Task: estimate the rev-vdW-DF2 result for Zr3Pt3Ge2C (space group I-4m2).
Answer: unit cell volume (18 atoms) 338.2 Å³

Task: estimate the r²SCAN+U result for LaCu3Ti4O12 (space group Im-3, cubic).
Answer: unit cell volume 418.0 Å³ and number of atoms in the cell 40

Q: What does GGA-PBEsol give for Ba2Ag6SnPb (space group Amm2)?
A: The unit cell volume is 507.2 Å³, the number of formula units Z is 2 and the volume per atom is 25.36 Å³.

Q: What does r²SCAN+D3(BJ) give for Ta3Te2Se4 (space group Cm, monoclinic)?
A: The unit cell volume (18 atoms) is 428.7 Å³.